Calculated properties

orthorhombic HfZrTiN₃ (#44) by GGA-PBEsol -> unit cell volume 130.8 Å³, number of formula units Z 2
tetragonal Hf₂Zn (#139) by TPSS -> unit cell volume 115.8 Å³, number of atoms in the cell 6
trigonal Zn₂SSe (#156) by r²SCAN -> unit cell volume 84.47 Å³, number of formula units Z 1
tetragonal SrMn₂C₂ (#139) by r²SCAN -> conventional cell volume (10 atoms) 134.9 Å³
TiPt3 (C2/m) by r²SCAN -> unit cell volume (24 atoms) 362.9 Å³
triclinic C₁₄H₁₃ClCuN₂O₆ (#2) by r2SCAN+rVV10 -> volume of the unit cell 709.7 Å³, number of formula units Z 2
monoclinic Lu₂V₃Cu₉P₇ (#6) by GGA-PBE -> cell volume V (Z = 1) 286.4 Å³
orthorhombic Sr₂Nb₂Se₇ (#36) by GGA-PBEsol -> unit cell volume (Z = 4) 1128 Å³
cubic PtIn₂ (#225) by r²SCAN -> conventional cell volume (12 atoms) 262.1 Å³
LaRh2AsP (I4mm) by MS1 -> unit cell volume 181.0 Å³, number of formula units Z 2, volume per atom 18.10 Å³
tetragonal HfTiMoCo (#99) by r2SCAN+rVV10 -> volume of the conventional unit cell (Z = 1) 62.52 Å³
orthorhombic Na₂MgCrF₇ (#74) by PBE+U -> unit cell volume (44 atoms) 568.0 Å³
FeSi-type ZrSb by r²SCAN -> unit cell volume (Z = 4) 182.6 Å³
rhombohedral KFeO₃ (#166) by PET-OMat-S (machine-learned potential) -> unit-cell volume (hexagonal axes) 429.2 Å³, number of formula units Z 6
Zn3Al2Se6 (C2) by r2SCAN+rVV10 -> unit cell volume 511.5 Å³, number of formula units Z 2, volume per atom 23.25 Å³
Ag2SnS2Te (Imm2) by PBEsol+D3(BJ)-ATM -> unit cell volume 304.6 Å³, number of atoms in the cell 12, volume per atom 25.38 Å³
orthorhombic Zr₃C (#71) by r²SCAN -> unit cell volume 154.6 Å³, number of atoms in the cell 8
triclinic H₂InBr₅ (#1) by r2SCAN+D3(BJ) -> unit cell volume 228.4 Å³, number of formula units Z 1
trigonal La₆RhCo₂ (#162) by r²SCAN -> unit cell volume (Z = 1) 294.6 Å³
Ti4Co4Be2Si5 (I4/mmm) by r²SCAN -> conventional cell volume (Z = 4) 730.8 Å³
rhombohedral Y₂ZnPd₃ (#166) by GGA-PBEsol -> volume of the unit cell (hexagonal axes) 325.0 Å³, number of formula units Z 3
tetragonal Sn₄C₃Ge (#115) by PBE+D3(BJ) -> unit cell volume 152.3 Å³, number of atoms in the cell 8
triclinic Be₃BrF₅ (#1) by r²SCAN -> unit cell volume (Z = 1) 128.2 Å³
FeIr2 (Cmcm) by r²SCAN -> unit cell volume 162.8 Å³, number of formula units Z 4